Task: estimate the HSE06 result for Ag1 Ba2 N1 Ni1 [P4/mmm, no. 123].
Answer: volume of the unit cell (5 atoms) 120.2 Å³ and volume per atom 24.04 Å³

Q: What does r²SCAN give for B1 Pd4 Pt2 Y2 [I4/mmm, no. 139]?
A: The volume of the unit cell is 292.1 Å³ and the number of formula units Z is 2.

Q: What does LDA give for Al3 N1 P2 [P3m1, no. 156]?
A: The volume of the unit cell is 99.08 Å³ and the number of atoms in the cell is 6.

Q: What does r²SCAN give for As1 Ga1 O4 [C222<sub>1</sub>, no. 20]?
A: The volume of the unit cell (24 atoms) is 355.7 Å³.

Task: estimate the GGA-PBEsol result for Ge2 Se5 Sn4 Te1 [P3m1, no. 156].
Answer: volume of the unit cell (Z = 1) 304.8 Å³

Q: What does GGA-PBEsol give for Br6 Cs2 In1 Sb1 [Fm-3m, no. 225]?
A: The volume of the unit cell (40 atoms) is 1523 Å³ and the volume per atom is 38.08 Å³.

Task: estimate the HSE06 result for Br1 Cs2 I1 O8 [I-4m2, no. 119].
Answer: volume of the unit cell 530.4 Å³ and number of formula units Z 2

Task: estimate the B3LYP result for Mg4 Se1 Te7 Zn4 [Pmm2, no. 25].
Answer: volume of the unit cell 506.4 Å³ and number of formula units Z 1

Task: estimate the PBEsol+D3(BJ) result for Cd1 Hg1 S2 [I-42d, no. 122].
Answer: volume of the unit cell 396.5 Å³ and number of formula units Z 4

Task: estimate the r²SCAN result for ordered Ta<sub>0.25</sub>Nb<sub>0.75</sub>C [R-3m, no. 166].
Answer: volume of the unit cell (hexagonal axes, 24 atoms) 269.3 Å³

Task: estimate the GGA-PBEsol result for Al1 Na1 Ni2 Se4 [I-42m, no. 121].
Answer: volume of the unit cell 328.0 Å³, number of formula units Z 2 and volume per atom 20.50 Å³

Task: estimate the GGA-PBEsol result for ordered SnSe<sub>0.5</sub>S<sub>1.5</sub> [R-3m, no. 166].
Answer: volume of the unit cell (hexagonal axes) 861.9 Å³, number of atoms in the cell 36 and volume per atom 23.94 Å³

Task: estimate the r²SCAN result for Al1 Co3 V2 [Cmmm, no. 65].
Answer: volume of the unit cell (12 atoms) 142.2 Å³ and volume per atom 11.85 Å³

Q: What does HSE12 give for S1 Se1 Te1 Y2 [Imm2, no. 44]?
A: The volume of the unit cell is 311.2 Å³ and the number of atoms in the cell is 10.

Q: What does MACE-MPA-0 (machine-learned potential) give for Cu1 O2 Pd1 [C2/m, no. 12]?
A: The volume of the unit cell (16 atoms) is 217.2 Å³.

Task: estimate the PET-OMat-S (machine-learned potential) result for Co5 Fe4 Ni1 Ru2 [I4/mmm, no. 139].
Answer: volume of the unit cell 279.0 Å³ and number of atoms in the cell 24